{"compound": "tetragonal PrPmV₂O₈", "space_group": "I4̄m2, no. 119", "method": "HSE06 hybrid DFT", "remark": "4f levels left out", "calculated minimum direct band gap [eV]": 4.52}
{"compound": "FePt4", "space_group": "I4/m", "method": "r2SCAN meta-GGA", "mean atomic volume [Å³/atom]": 14.8}
{"compound": "monoclinic C₄H₁₀N₄O₂", "space_group": "P2₁/c, no. 14", "method": "DSH", "calculated VBM–CBM gap [eV]": 7.98}
{"compound": "rhombohedral SrCoSi₂", "space_group": "R3̄m, no. 166", "method": "r2SCAN meta-GGA", "formation energy from the elements [eV/atom]": -0.46}
{"compound": "triclinic C₁₀H₁₀AuN₂S₈", "space_group": "P1̄, no. 2", "method": "r²SCAN+rVV10", "N 2p orbital occupancy per atom": 3.4, "centroid of the occupied N 2p PDOS (E_VBM = 0) [eV]": -4.67, "H 1s orbital occupancy per atom": 0.7, "centroid of the occupied H 1s PDOS (E_VBM = 0) [eV]": -6.15, "Au 5d orbital occupancy per atom": 9.1, "centroid of the occupied Au 5d PDOS (E_VBM = 0) [eV]": -5.53}
{"compound": "tetragonal La₂Zn₅Si₃", "space_group": "P4̄m2, no. 115", "method": "r2SCAN meta-GGA", "ρλ product along the least favorable axis [×10⁻¹⁶ Ω m²]": 39.9}
{"compound": "triclinic CsMoH₂Cl₈", "space_group": "P1̄, no. 2", "method": "r²SCAN+U+rVV10", "principal EFG component Vzz at the Cs site [×10²¹ V/m²]": -2.39, "cesium electric field gradient (EFG) asymmetry parameter": 0.30, "Cs quadrupolar coupling constant CQ (absolute value) [MHz]": 0.198, "highest NQR transition frequency for Cs [MHz]": 0.042, "principal EFG component Vzz at the Mo site [×10²¹ V/m²]": 12.3, "molybdenum electric field gradient (EFG) asymmetry parameter": 0.60}
{"compound": "orthorhombic CeCmPo₆", "space_group": "Amm2, no. 38", "method": "r²SCAN+rVV10", "ρ [g/cc]": 9.94}
{"compound": "tetragonal Sc₂MnIr₃Si₄", "space_group": "P4̄m2, no. 115", "method": "r2SCAN meta-GGA", "density of states at the Fermi energy [per eV per atom]": 0.53}
{"compound": "orthorhombic Mg₂Ir₂Zn", "space_group": "Immm, no. 71", "method": "r2SCAN meta-GGA", "relative change in magnetic moment per unit volumetric strain, (dM/M)/(dV/V)": 1.28, "K [GPa]": 114}
{"compound": "alpha-BeSO₄", "system": "(100)-oriented surface, atoms: as cut", "method": "band alignment in G0W0 (on r²SCAN's bands)", "surface IP (G0W0) [eV]": 11.76, "surface electron affinity from one-shot GW [eV]": 0.58}
{"compound": "trigonal MnTiWO₆", "space_group": "P3̄1c, no. 163", "method": "r²SCAN+U", "Weiss constant θ [K]": -21}
{"compound": "cubic Sr₄HfSb₄", "space_group": "P4̄3n, no. 218", "system": "temperature: 300", "method": "Boltzmann equation in r²SCAN+rVV10", "directionally averaged lattice thermal conductivity κL at 300 K from the r2SCAN phonon BTE [W m⁻¹ K⁻¹]": 1.13, "lowest principal lattice thermal conductivity at 300 K from the phonon Boltzmann equation with r2SCAN force constants [W m⁻¹ K⁻¹]": 1.13, "lattice thermal conductivity anisotropy ratio κ_max/κ_min at 300 K (BTE, r2SCAN)": 1.00, "mean relative phonon linewidth at 300 K (dispersion-corrected r2SCAN) [%]": 2.0, "relative coherence contribution to the lattice thermal conductivity at 300 K (dispersion-corrected r2SCAN) [%]": 21}
{"compound": "InAs0.125P0.875/InP on InP(110)", "method": "HSE06+SOC", "conduction band offset of InP with respect to InAs₀.₁₂₅P₀.₈₇₅ [eV]": 0.035, "valence band offset of InAs₀.₁₂₅P₀.₈₇₅ with respect to InP [eV]": 0.105, "calculated energy gap of InAs₀.₁₂₅P₀.₈₇₅ [eV]": 1.244, "calculated energy gap of InP [eV]": 1.384}
{"compound": "Sn2S3Se", "space_group": "Ima2", "system": "-1% biaxial strain in the (001) plane", "method": "PET-MAD-S 1.6 (machine-learned potential)", "mean atomic volume [Å³/atom]": 24.1}
{"compound": "BaZnTiF7", "space_group": "P21/c", "method": "r²SCAN+U", "principal EFG component Vzz at the Ba site [×10²¹ V/m²]": -6.05, "barium electric field gradient (EFG) asymmetry parameter": 0.55, "Ba quadrupolar coupling constant CQ (absolute value) [MHz]": 34.5, "highest NQR transition frequency for Ba [MHz]": 18.1, "principal EFG component Vzz at the Zn site [×10²¹ V/m²]": -3.03, "zinc electric field gradient (EFG) asymmetry parameter": 0.38}